Computed values

With r2SCAN meta-GGA, we obtain for the Ni-Cu compound NiCu3 [P-6m2] a resistivity times mean free path along worst axis of 9.80 ×10⁻¹⁶ Ω m².